DFT results

We ran DFT-PBEsol on Nb2Cr2CN (P4mm, No. 99) and found that its lattice constant a is 3.037 Å, its lattice constant c is 7.214 Å, its density is 7.883 g/cm³, its mean distance to the nearest neighbour is 2.041 Å, its shortest distance from N to its first shell of neighbours is 1.972 Å and its longest distance from N to its first shell of neighbours is 2.253 Å.